Computed values

compound; symmetry; case; functional; E_cleav [meV/Å²]; azimuthally averaged tensile surface stress [N/m]
(100) C2H2F3KO4S surface; P2_1/c; F-terminated, with F and H beneath; r2SCAN+rVV10; 10.0; -0.1
(0001) MgB surface; R-3m; Mg-terminated, with 2 B beneath; r2SCAN meta-GGA; 117.1; 0.7